Calculated properties

Within r2SCAN, La2Ir3Al9 (Cmcm) is found to have a La 5d orbital occupancy per atom of 2.6, a barycentre of the filled part of the La 5d band referenced to the Fermi energy of -2.43 eV, a La 4f orbital occupancy per atom of 0.2, a barycentre of the filled part of the La 4f band referenced to the Fermi energy of -1.80 eV, an Ir 5d orbital occupancy per atom of 8.1 and a barycentre of the filled part of the Ir 5d band referenced to the Fermi energy of -2.97 eV.
Within r2SCAN, SrZrZn4 (P6/mmm) is found to have a Zr 4d orbital occupancy per atom of 3.9, a barycentre of the filled part of the Zr 4d band referenced to the Fermi energy of -1.85 eV, a Zn 3d orbital occupancy per atom of 10 and a barycentre of the filled part of the Zn 3d band referenced to the Fermi energy of -7.30 eV.
Within r2SCAN+U+rVV10, CrSbO2F6 (P-1, triclinic) is found to have an O 2p orbital occupancy per atom of 4.7, an occupied O 2p band center relative to the valence band maximum of -3.32 eV, a F 2p orbital occupancy per atom of 5.5 and an occupied F 2p band center relative to the valence band maximum of -3.62 eV.
Within r2SCAN, Rb2K3IO6 (C2/m) is found to have a Rb 4p orbital occupancy per atom of 5.9, an occupied Rb 4p band center relative to the valence band maximum of -10.23 eV, a K 3p orbital occupancy per atom of 6.0, an occupied K 3p band center relative to the valence band maximum of -12.32 eV, an I 5p orbital occupancy per atom of 1.5 and an occupied I 5p band center relative to the valence band maximum of -5.31 eV.
Within r2SCAN, Ca2MgCu2 (Immm, orthorhombic) is found to have a Cu 3d orbital occupancy per atom of 9.9 and a barycentre of the filled part of the Cu 3d band referenced to the Fermi energy of -2.98 eV.
CrV2O6 (C2) was studied in r2SCAN+U, where its Cr 3d orbital occupancy per atom equals 4.0, its occupied Cr 3d band center relative to the valence band maximum equals -2.94 eV, its V 3d orbital occupancy per atom equals 2.9, its occupied V 3d band center relative to the valence band maximum equals -4.37 eV, its O 2p orbital occupancy per atom equals 4.8 and its occupied O 2p band center relative to the valence band maximum equals -4.04 eV.
Y2CoNiZn (Imm2, orthorhombic) was studied in r2SCAN, where its Y 4d orbital occupancy per atom equals 2.3, its barycentre of the filled part of the Y 4d band referenced to the Fermi energy equals -2.05 eV, its Co 3d orbital occupancy per atom equals 7.9, its barycentre of the filled part of the Co 3d band referenced to the Fermi energy equals -1.81 eV, its Ni 3d orbital occupancy per atom equals 8.9 and its barycentre of the filled part of the Ni 3d band referenced to the Fermi energy equals -2.07 eV.
BaCa2Ga (Cmcm, orthorhombic) was studied in r2SCAN, where its Ba 5p orbital occupancy per atom equals 6.0, its barycentre of the filled part of the Ba 5p band referenced to the Fermi energy equals -14.36 eV, its Ga 4s orbital occupancy per atom equals 1.7, its barycentre of the filled part of the Ga 4s band referenced to the Fermi energy equals -5.56 eV, its Ga 4p orbital occupancy per atom equals 3.8 and its barycentre of the filled part of the Ga 4p band referenced to the Fermi energy equals -0.84 eV.
Sr4PdIn (C2/c, monoclinic) was studied in r2SCAN, where its Pd 4d orbital occupancy per atom equals 9.7, its barycentre of the filled part of the Pd 4d band referenced to the Fermi energy equals -2.80 eV, its In 5s orbital occupancy per atom equals 1.7, its barycentre of the filled part of the In 5s band referenced to the Fermi energy equals -5.17 eV, its In 5p orbital occupancy per atom equals 3.6 and its barycentre of the filled part of the In 5p band referenced to the Fermi energy equals -0.94 eV.
Within r2SCAN+U, ZnNiCoO(PO4)2 (Pnma, orthorhombic) is found to have a P 3p orbital occupancy per atom of 1.0, an occupied P 3p band center relative to the valence band maximum of -5.48 eV, an O 2p orbital occupancy per atom of 5.0 and an occupied O 2p band center relative to the valence band maximum of -3.37 eV.
Within r2SCAN+U, Ba3NiSb2O9 (P-3m1, trigonal) is found to have a Sb 5p orbital occupancy per atom of 1.1, an occupied Sb 5p band center relative to the valence band maximum of -4.62 eV, an O 2p orbital occupancy per atom of 5.2 and an occupied O 2p band center relative to the valence band maximum of -1.93 eV.
Ba2ScMg2Bi4 (C2/m, monoclinic) was studied in r2SCAN+rVV10, where its Bi 6p orbital occupancy per atom equals 4.5 and its barycentre of the filled part of the Bi 6p band referenced to the Fermi energy equals -1.98 eV.